Calculated properties

## Ag<sub>2</sub>PdO<sub>2</sub> (No. 71), O-site vacancy, in equilibrium with the competing phases the host would decompose into
r²SCAN with HSE06 band edges results
remark: The perfect crystal gains by a distortion that a defect or a carrier set off in another calculation, so it is probably unstable at 0 K, and these numbers are for the undistorted form
formation energy E<sub>f</sub> of the defect with charge 0 for a Fermi level at the top of the valence band: 0.74 eV
formation energy E<sub>f</sub> of the defect with charge -1 for a Fermi level at the top of the valence band: 1.94 eV
formation energy E<sub>f</sub> of the defect with charge -2 for a Fermi level at the top of the valence band: 3.34 eV